Task: estimate the DFT-LDA result for AlGaS3 [Cc].
Answer: hole effective mass (harmonic mean over directions) 0.737 mₑ

Task: estimate the r²SCAN+rVV10 result for the barium manganese sulfide BaMnS2 [Cmcm].
Answer: net spin moment 0.00 μB/atom

Task: estimate the r²SCAN+U result for YMn2O5 [Pbam].
Answer: density 5.28 g cm⁻³ and decomposition energy (negative if stable) -46 meV/atom

Task: estimate the DFT (r2SCAN) result for the barium chromium arsenide BaCr2As2 [I4/mmm].
Answer: thermal pressure slope ∂Pth/∂T along a at 300 K 2.5 MPa/K, thermal pressure coefficient along the b axis at 300 K 2.5 MPa/K and thermal pressure coefficient along the c axis at 300 K 2.4 MPa/K

Q: What does DFT (r2SCAN) give for the titanium zinc germanide TiZnGe [P-6m2]?
A: The DOS within ~0.2 eV of EF is 0.663 states/eV per atom, the mean Fermi speed is 3.412 10⁵ m/s, the intraband plasma frequency ωp (isotropic average) is 4.098 eV, the ħω_p,ab is 3.405 eV, the Drude plasma frequency for light polarized along c is 5.216 eV and the ρ × λ (directional average) is 12.16 10⁻¹⁶ Ω m².

Q: What does hybrid DFT (HSE06) give for Y3ONS2 [R3m]?
A: The calculated minimum vertical gap between the valence and conduction bands is 2.44 eV, the density is 4.54 g cm⁻³ and the decomposition energy (negative if stable) is 59 meV/atom.

Q: What does r²SCAN+rVV10 with HSE06 band edges give for the point defect v_Te in calcium lanthanum silver telluride CaLaAgTe3 [P21/m] (site 2e at 0.75 0.25 1.0) (remark: further charges may be stable)?
A: The (+2/+1) thermodynamic transition level above the valence band edge is 0.46 eV, the (+2/+1) thermodynamic transition level below the conduction band edge is 0.79 eV, the (+1/0) thermodynamic transition level above the valence band edge is 0.54 eV and the (+1/0) thermodynamic transition level below the conduction band edge is 0.71 eV.

Q: What does DFT (r2SCAN) give for infinite-layer CaCuO2 (remark: The state that began with all its spins parallel has lost its moments, and lies 39 meV per spin above this order in r2SCAN, which is far less than parallel spins do in the model. So its spins don't follow the model, and none of these values can be relied on)?
A: The Néel transition temperature is 246 K, the mean-field critical temperature is 390 K, the ΘCW is -364 K, the magnon band width is 597 meV, the largest spin-wave velocity is 170 km s⁻¹ and the minimum spin-wave velocity is 38 km s⁻¹.